{"compound": "BiSr₄SbO", "space_group": "No. 107", "system": "for T = 300 K", "method": "r2SCAN+rVV10", "median group velocity of heat-carrying phonons along the direction of lowest thermal conductivity [km s⁻¹]": 1.7, "median τ_ph (heat carriers, lowest-κ direction) [ps]": 31}
{"compound": "SnMnS₃", "space_group": "No. 62", "system": "for T = 300 K", "method": "r2SCAN+rVV10", "median group velocity v_g of the heat carriers in the direction of maximum thermal conductivity [km s⁻¹]": 1.8, "median heat-carrier lifetime in the most thermally conductive direction [ps]": 3.2}
{"compound": "NbNaO₂", "space_group": "No. 194", "system": "for T = 600 K", "method": "r2SCAN", "median group velocity of heat-carrying phonons along the direction of lowest thermal conductivity [km s⁻¹]": 3.0, "median τ_ph (heat carriers, lowest-κ direction) [ps]": 8.2}